Calculated properties

ordered In0.5Ga0.5S (I4/mcm, No. 140) by HSE06 hybrid DFT → calculated band gap with spin-orbit coupling 0.00 eV
ferric antimonate (FeSbO4) (P2/c, No. 13) by r2SCANh → formation energy -1.6 eV per atom